Computed values

Cu3PSe4 [Pmn21], Mg on Cu's site, site 2a at 0 0.15 0, in the growth that favours it most by r2SCAN with HSE06 band edges (remark: further charges may be stable) -> ΔEf(q = +1) with the Fermi energy at the VBM 0.52 eV
Ca₂Cu₃Zn [P6₃/mmc], (101̄0) surface plane, 13.8 Å film by DFT-PBEsol -> density of states within about 0.2 eV of the Fermi energy 0.557 states/eV per atom
MgSiP₂ [Pna2₁], v_P center, site 4a at 0.1 0.15 0.4 by r2SCAN with HSE06 band edges (remark: further charges may be stable) -> (0/1-) level relative to the valence band maximum 1.58 eV, (0/1-) level's depth below the conduction band minimum 0.97 eV
C₂₈H₂₂Cl₂N₄O₈Re₂ [P1̄] by r2SCAN+rVV10 -> E_above_hull 229 meV atom⁻¹, cohesive energy of the solid 5.26 eV/atom, mass density 2.24 g cm⁻³, energy of formation including the spin-orbit interaction -0.293 eV/atom
CaLaFeMoO₆ [Pc] by r2SCAN+U and HSE06 -> C44 90.4 GPa, C55 73.7 GPa, C66 76.6 GPa, C15 2.7 GPa, C25 3.0 GPa, C35 -7.9 GPa
Sc₂CdO₄ [R3m] by vdW-DF-cx+U -> calculated direct gap Eg,dir 2.252 eV
CuAl(SO₄)₂ [C2/m] by DFT-r2SCAN -> mass density 3.13 g cm⁻³
ZrAuAl₂ [P4/mmm] by HSE03 -> density of states within about 0.4 eV of the Fermi energy 0.352 states/eV per atom
CaFeC [P4/nmm] by BEEF-vdW -> density of states within about 0.4 eV of the Fermi energy 0.711 states/eV per atom
CdGa₂SnN₄ [I4̄] by DFT-r2SCAN -> formation energy -0.22 eV/atom
CdIn₃ [P6₃/mmc] by DFT-r2SCAN -> net magnetic moment μ 0.00 Bohr magnetons per atom
AuBO₂ [C2/c] by HSE06+D3 -> cell volume per atom 13.4 Å^3/atom
MoSe₆ICl₆ [P1̄] by r2SCAN+U+rVV10 -> magnitude of ms(Mo) with SOC 0.90 μ_B, net μ_spin (SOC) 1.00 μB per formula unit
ErAu2In [Fm-3m] by DFT-r2SCAN -> density of states within about 0.2 eV of the Fermi energy 1.446 states/eV per atom, average vF 2.952 10⁵ m/s, degree of spin polarisation around EF -71.70 %, maximum site-projected spin moment 2.875 μ_B
MgRhTl [Cmcm] by DFT-r2SCAN -> formation energy -0.21 eV/atom
NaYCd₂Te₂Se₂ [P3̄m1], (0001) surface plane by r2SCAN+rVV10 -> surface energy 0.46 J/m²
Ca3Ag2In4 [C2/m], (010) surface, ending in Ca3Ag2In4 over Ca3Ag2In4 by DFT-r2SCAN -> mean in-plane tensile surface stress 0.9 N/m
Re(0001)/LaGaO₃(120) by r2SCAN+rVV10 (remark: the interface didn't stay intact; this method failed a lab check: a work of adhesion's change between two substrates) -> W_sep 1.74 J/m², work of adhesion (capped at twice the metal surface energy) 1.74 J/m², Young contact angle θY 117 deg
HfPt₂S₃Se₃ [P3m1] by r2SCAN+D3(BJ) -> a-axis lattice constant 3.637 Å, c-axis length 16.50 Å, mass density 7.918 g cm⁻³, mean nearest-neighbour distance 2.497 Å
rock-salt SrS [Fm-3m] by DFT-r2SCAN -> static dielectric constant κ 10.5; vs measured: static permittivity 9.4
BaMgAg [P4/nmm] by HISS -> lowest zone-center optical phonon frequency (negative if imaginary) 52.71 1/cm
BaPb₂Te₃ [P3̄m1], -0.5% biaxial strain in the (0001) plane by DD-r2SCANH -> calculated direct gap Eg,dir 1.862 eV, median optical transition energy 3.463 eV
CaAg₄In₈ [I4/mmm] by DFT-r2SCAN -> ħω_p 5.21 eV, Fermi-surface rms average of vF 8.71 ×10⁵ m/s, λ × ρ0 17.1 ×10⁻¹⁶ Ω m², plasma frequency along the direction where it is lowest 5.20 eV, Drude plasma energy (maximum over directions) 5.23 eV, ρλ product along the best axis 16.5 ×10⁻¹⁶ Ω m²
CdSbSe₂Cl [C2/m] by DFT-HSE06 -> calculated VBM–CBM gap 1.86 eV
MnInTeO₆ [Pc] by r2SCAN+U -> rigidity modulus 74.4 GPa, Young's modulus (Y) 196 GPa, Poisson's coefficient ν 0.31, mass density 6.26 g cm⁻³, bulk modulus under hydrostatic loading 170 GPa, universal anisotropy factor AU 1.0
Sr2CuF6 [Pba2] by DFT-r2SCAN (remark: has imaginary modes) -> phonon ω_min (imaginary modes negative) -113 1/cm, high-frequency edge of the phonon DOS 554 1/cm, highest LO phonon frequency at Γ 554 1/cm
Na₂LiTi₃H₃F₁₈ [P1] by DFT-r2SCAN -> formation energy -3.09 eV/atom
Co₆Zn₃Si₂Ge [Cmmm], +2% biaxial strain in the (001) plane by SevenNet-0 (machine-learned potential) -> lowest zone-center optical phonon frequency (negative if imaginary) 63.95 1/cm
AuAs₃O₈ [C2/m] by MACE-MPA-0 (machine-learned potential) (remark: without LO-TO splitting) -> highest optical phonon frequency at Γ 817 1/cm
BaIn₂Sn₄ [Cmmm] by DFT-r2SCAN -> mean atoms-in-molecules (AIM) basin volume for Ba 31.5 Å3, mean atoms-in-molecules (AIM) basin volume for In 29.6 Å3, mean atoms-in-molecules (AIM) basin volume for Sn 31.3 Å3
TlIn₃S₅ [C2/m] by r2SCAN+SOC -> spin splitting of the valence band 0.00 meV, coefficient α of the SOC-induced valence-band spin splitting 0.00 eV Å, CB spin splitting 0.00 meV, conduction-band spin-splitting coefficient α 0.00 eV Å
Heusler MgPd₂In, on the lattice of TiPd2In by DFT-r2SCAN -> lowest zone-center optical phonon frequency (negative if imaginary) 111.3 1/cm